First-principles data

formula & functional & remark & result \\
\hline
SiCaON glass (29.3 at.% Si, 13.8 at.% Ca, 26.2 at.% O and 30.8 at.% N) & r2SCAN+rVV10 & a learned potential made the glass; this method failed its lab check; its conductivities tend to be low & κ_AF at 600 K 1.18 W/m·K \\
IZO glass (In:Zn = 74:26) & r2SCAN+rVV10 & a learned potential made the glass; this method failed its lab check; its conductivities tend to be low & κ_AF at 100 K 0.457 W/m·K; κ_AF at 150 K 0.595 W/m·K; κ_AF at 200 K 0.688 W/m·K; κ_AF at 250 K 0.751 W/m·K; κ_AF at 400 K 0.844 W/m·K; κ_AF at 500 K 0.871 W/m·K \\
HfLaZrO$_{x}$N$_{y}$ glass (Hf:La:Zr = 53:38:9, O:N = 64:36) & r2SCAN+rVV10 & a learned potential made the glass; this method failed its lab check; its conductivities tend to be low & κ_AF at 100 K 0.392 W/m·K; κ_AF at 150 K 0.522 W/m·K; κ_AF at 200 K 0.616 W/m·K; κ_AF at 250 K 0.683 W/m·K; κ_AF at 400 K 0.786 W/m·K; κ_AF at 500 K 0.817 W/m·K \\
amorphous La82Hf18 oxide & r2SCAN+rVV10 & a learned potential made the glass; this method failed its lab check; its conductivities tend to be low & κ_AF at 100 K 0.441 W/m·K; κ_AF at 150 K 0.570 W/m·K; κ_AF at 200 K 0.653 W/m·K; κ_AF at 250 K 0.706 W/m·K; κ_AF at 400 K 0.781 W/m·K; κ_AF at 500 K 0.802 W/m·K \\
amorphous Si75Zr25 oxynitride with 56% N & r2SCAN+rVV10 & a learned potential made the glass; this method failed its lab check; its conductivities tend to be low & κ_AF at 100 K 0.391 W/m·K; κ_AF at 150 K 0.581 W/m·K; κ_AF at 200 K 0.726 W/m·K; κ_AF at 250 K 0.836 W/m·K; κ_AF at 400 K 1.03 W/m·K; κ_AF at 500 K 1.11 W/m·K \\
lutetium zirconium tantalum oxide glass (Lu0.48Zr0.45Ta0.07O1.795) & r2SCAN+rVV10 & a learned potential made the glass; this method failed its lab check; its conductivities tend to be low & κ_AF at 600 K 0.905 W/m·K \\
Ge-Te-As-Sb glass (31 at.% Te, 30 at.% As and 6 at.% Sb, balance Ge) & r2SCAN+rVV10 & a learned potential made the glass; this method failed its lab check; its conductivities tend to be low & κ_AF at 100 K 0.160 W/m·K; κ_AF at 150 K 0.168 W/m·K; κ_AF at 200 K 0.172 W/m·K; κ_AF at 250 K 0.174 W/m·K; κ_AF at 400 K 0.176 W/m·K; κ_AF at 500 K 0.176 W/m·K \\
tin indium tungsten oxide glass (Sn0.51In0.41W0.08O1.875) & r2SCAN+rVV10 & a learned potential made the glass; this method failed its lab check; its conductivities tend to be low & κ_AF at 600 K 0.844 W/m·K \\
lanthanum yttrium barium oxide glass (La0.73Y0.18Ba0.09O1.455) & r2SCAN+rVV10 & a learned potential made the glass; this method failed its lab check; its conductivities tend to be low & κ_AF at 100 K 0.427 W/m·K; κ_AF at 150 K 0.549 W/m·K; κ_AF at 200 K 0.623 W/m·K; κ_AF at 250 K 0.669 W/m·K; κ_AF at 400 K 0.732 W/m·K; κ_AF at 500 K 0.750 W/m·K \\
tantalum titanium oxide glass (Ta0.51Ti0.49O2.255) & r2SCAN+rVV10 & a learned potential made the glass; this method failed its lab check; its conductivities tend to be low & κ_AF at 100 K 0.382 W/m·K; κ_AF at 150 K 0.540 W/m·K; κ_AF at 200 K 0.656 W/m·K; κ_AF at 250 K 0.742 W/m·K; κ_AF at 400 K 0.890 W/m·K; κ_AF at 500 K 0.939 W/m·K \\
Se-Te-Sb-Ge glass (20 at.% Te, 17 at.% Sb and 5 at.% Ge, balance Se) & r2SCAN+rVV10 & a learned potential made the glass; this method failed its lab check; its conductivities tend to be low & κ_AF at 600 K 0.148 W/m·K \\
Si-C-H-O glass (26 at.% C, 24 at.% H and 6 at.% O, balance Si, 2.116 g/cm3) & r2SCAN+rVV10 & a learned potential made the glass; this method failed its lab check; its conductivities tend to be low & κ_AF at 100 K 0.292 W/m·K; κ_AF at 150 K 0.422 W/m·K; κ_AF at 200 K 0.513 W/m·K; κ_AF at 250 K 0.578 W/m·K; κ_AF at 400 K 0.686 W/m·K; κ_AF at 500 K 0.721 W/m·K \\
Si-Ge-Se-S glass (29 at.% Ge, 22 at.% Se and 19 at.% S, balance Si) & r2SCAN+rVV10 & a learned potential made the glass; this method failed its lab check; its conductivities tend to be low & κ_AF at 600 K 0.247 W/m·K \\
IGTO glass (In:Sn:Ga = 41:36:23) & r2SCAN+rVV10 & a learned potential made the glass; this method failed its lab check; its conductivities tend to be low & κ_AF at 600 K 0.893 W/m·K \\
lanthanum aluminum zirconium oxide glass (La0.74Al0.2Zr0.06O1.53) & r2SCAN+rVV10 & a learned potential made the glass; this method failed its lab check; its conductivities tend to be low & κ_AF at 100 K 0.424 W/m·K; κ_AF at 150 K 0.560 W/m·K; κ_AF at 200 K 0.648 W/m·K; κ_AF at 250 K 0.704 W/m·K; κ_AF at 400 K 0.786 W/m·K; κ_AF at 500 K 0.810 W/m·K \\
SiAlON glass (22 at.% Si, 19.5 at.% Al, 29.3 at.% O and 29.3 at.% N) & r2SCAN+rVV10 & a learned potential made the glass; this method failed its lab check; its conductivities tend to be low & κ_AF at 600 K 1.61 W/m·K \\
zinc gallium aluminum oxide glass (Zn0.78Ga0.12Al0.1O1.11) & r2SCAN+rVV10 & a learned potential made the glass; this method failed its lab check; its conductivities tend to be low & κ_AF at 100 K 0.460 W/m·K; κ_AF at 150 K 0.583 W/m·K; κ_AF at 200 K 0.664 W/m·K; κ_AF at 250 K 0.718 W/m·K; κ_AF at 400 K 0.801 W/m·K; κ_AF at 500 K 0.825 W/m·K \\
aluminum magnesium silicon oxide glass (Al0.5Mg0.4Si0.1O1.35) & r2SCAN+rVV10 & a learned potential made the glass; this method failed its lab check; its conductivities tend to be low & κ_AF at 600 K 1.67 W/m·K \\
amorphous Ge43As9Te25Se23 & r2SCAN+rVV10 & a learned potential made the glass; this method failed its lab check; its conductivities tend to be low & κ_AF at 100 K 0.152 W/m·K; κ_AF at 150 K 0.161 W/m·K; κ_AF at 200 K 0.165 W/m·K; κ_AF at 250 K 0.167 W/m·K; κ_AF at 400 K 0.169 W/m·K; κ_AF at 500 K 0.169 W/m·K \\
amorphous Ta80Y14Zr6 oxide & r2SCAN+rVV10 & a learned potential made the glass; this method failed its lab check; its conductivities tend to be low & κ_AF at 100 K 0.352 W/m·K; κ_AF at 150 K 0.472 W/m·K; κ_AF at 200 K 0.560 W/m·K; κ_AF at 250 K 0.625 W/m·K; κ_AF at 400 K 0.736 W/m·K; κ_AF at 500 K 0.774 W/m·K \\
amorphous Si76N24 at 2.615 g/cm³ & r2SCAN+rVV10 & a learned potential made the glass; this method failed its lab check; its conductivities tend to be low & κ_AF at 600 K 0.912 W/m·K \\
amorphous Ge9As5Sb5Se81 & r2SCAN+rVV10 & a learned potential made the glass; this method failed its lab check; its conductivities tend to be low & κ_AF at 600 K 0.134 W/m·K \\
aluminum phosphorus silicon oxide glass (Al0.59P0.23Si0.18O1.82) & r2SCAN+rVV10 & a learned potential made the glass; this method failed its lab check; its conductivities tend to be low & κ_AF at 600 K 1.24 W/m·K \\
Sb2TeSe glass & r2SCAN+rVV10 & a learned potential made the glass; this method failed its lab check; its conductivities tend to be low & κ_AF at 100 K 0.150 W/m·K; κ_AF at 150 K 0.157 W/m·K; κ_AF at 200 K 0.160 W/m·K; κ_AF at 250 K 0.161 W/m·K; κ_AF at 400 K 0.163 W/m·K; κ_AF at 500 K 0.163 W/m·K \\